First-principles data

crystal, symmetry, theory, result
As1 Ca1 H2 Ni1, No. 194, r2SCAN, Im ε_inter at ħω = 3 eV 8.1; Im ε_inter at ħω = 5 eV 8.7
SrCaPd2Zn2, P-3m1, r2SCAN, Im ε_inter at ħω = 0.5 eV 43; Im ε_inter at ħω = 0.75 eV 23; Im ε_inter at ħω = 1 eV 8.7; Im ε_inter at ħω = 1.25 eV 14; Im ε_inter at ħω = 1.5 eV 19; Im ε_inter at ħω = 2 eV 10